Simulation summary

[r2SCAN] K1 Sb1 Te2 (R3m): directionally averaged hole effective mass (harmonic mean) = 0.815 m0, G_Hill = 15.97 GPa, Hill-averaged Young's modulus = 40.39 GPa, C11 = 50.89 GPa, C12 = 18.16 GPa
[r2SCAN] Hf1 N2 Zn1 (I4̄2d) (remark: doubtful): directionally averaged hole effective mass (harmonic mean) = 1.376 m0
[r2SCAN] Al1 As3 Ga2 In1 P1 (Pmm2), 2 + 2 superlattice: directionally averaged hole effective mass (harmonic mean) = 0.201 m0
[SCAN] Ge1 Hf1 Mg2 O6 (R3), +3.6% uniaxial strain along [0001]: directionally averaged hole effective mass (harmonic mean) = 1.498 m0
[r2SCAN] Ba3 Ge2 O8 Sr1 (Amm2): directionally averaged hole effective mass (harmonic mean) = 1.892 m0
[LDA] As1 Cs2 Cu3 K1 P1 (R3m): directionally averaged hole effective mass (harmonic mean) = 1.114 m0
[r2SCAN+SOC] CuScSe2 (I-42d) (remark: doubtful): directionally averaged hole effective mass (harmonic mean) = 1.651 m0
[PBEsol] As2 Ga1 In1 O8 (C2) (remark: doubtful): directionally averaged hole effective mass (harmonic mean) = 4.124 m0
[PBEsol] zircon LuVO₄, -1.5% biaxial strain in the (001) plane (remark: doubtful): directionally averaged hole effective mass (harmonic mean) = 6.566 m0
[LDA] 8H-SiC, -0.8% biaxial strain in the (11-20) plane: directionally averaged hole effective mass (harmonic mean) = 0.622 m0, E_strained − E_unstrained = 2.310 meV/atom, average in-plane normal stress (+ tensile, − compressive) = -4.581 GPa; vs measured: unstrained SiC (α, P63mc): hole mass 1 m_e (weighted average)
[MS0] In3GaAl2Sb6 (C222): directionally averaged hole effective mass (harmonic mean) = 0.076 m0
[optB88-vdW] YSc2InN4 (Cm): directionally averaged hole effective mass (harmonic mean) = 0.614 m0
[rSCAN] Ba2 La1 O6 Sb1 (R3̄): directionally averaged hole effective mass (harmonic mean) = 7.383 m0
[TASK] Bi1 Br6 Cs1 Na2 (R3): directionally averaged hole effective mass (harmonic mean) = 3.626 m0
[PBEsol] Al2 As1 Ga1 P2 (Cm): directionally averaged hole effective mass (harmonic mean) = 0.287 m0, G_Hill = 45.50 GPa, Hill-averaged Young's modulus = 115.0 GPa, Hill-averaged Poisson ratio = 0.264, H_V (empirical estimate) = 6.871 GPa
[r2SCAN] Pb5 S1 Se4 (C2/m) (remark: doubtful): directionally averaged hole effective mass (harmonic mean) = 0.139 m0
[r2SCAN] Al2O3 (C2/m): directionally averaged hole effective mass (harmonic mean) = 1.429 m0
[r2SCAN] RbB3S5 (P1), on the lattice of KB3S5 (remark: doubtful): directionally averaged hole effective mass (harmonic mean) = 2.571 m0
[LDA] beta-PbO, +0.8% uniaxial strain along [001] (remark: doubtful): directionally averaged hole effective mass (harmonic mean) = 5.491 m0
[LDA] Hf2 S1 Se5 Sn1 (P3m1), +2% biaxial strain in the (0001) plane: directionally averaged hole effective mass (harmonic mean) = 0.265 m0
[v2-sregTM] Br4 I2 K2 Te1 (C2/m): directionally averaged hole effective mass (harmonic mean) = 1.284 m0
[SG4] LaSc3O6 (R3) (remark: doubtful): directionally averaged hole effective mass (harmonic mean) = 2.218 m0
[AM05+U+SOC] Br2 Cr1 H4 O2 (C2/m) (remark: doubtful): directionally averaged hole effective mass (harmonic mean) = 1.784 m0
[r2SCAN] Al3 Ga1 In1 P5 (Imm2): directionally averaged hole effective mass (harmonic mean) = 0.321 m0
[rVV10] alpha-ZrNCl (remark: doubtful): directionally averaged hole effective mass (harmonic mean) = 0.710 m0
[rVV10] ScLuTe3 (Cmc21): directionally averaged hole effective mass (harmonic mean) = 0.363 m0
[vdW-DF2] Cd1 O2 Sr1 (R3̄m) (remark: doubtful): directionally averaged hole effective mass (harmonic mean) = 0.929 m0
[HSE06] MgLu2HfO6 (R3) (remark: doubtful): directionally averaged hole effective mass (harmonic mean) = 1.246 m0
[PBEsol] Ni1 Os2 Pd1 Sn4 Ta4 (I4̄), -1.5% biaxial strain in the (001) plane (remark: doubtful): directionally averaged hole effective mass (harmonic mean) = 0.460 m0
[r2SCAN] Sn2Cd3S3Se2 (R3m): directionally averaged hole effective mass (harmonic mean) = 1.360 m0
[HSE06] Mg2Bi2O7 (C2/m) (remark: doubtful): directionally averaged hole effective mass (harmonic mean) = 1.344 m0
[BLYP] Ge1 Hf1 O4 (P4̄2₁m): directionally averaged hole effective mass (harmonic mean) = 2.029 m0